{"compound": "Cd3Hg2Se2Te3", "space_group": "R3m", "method": "Stillinger-Weber (force field)", "volume of the conventional unit cell (hexagonal axes) [Å³]": 941.1, "number of formula units Z": 3}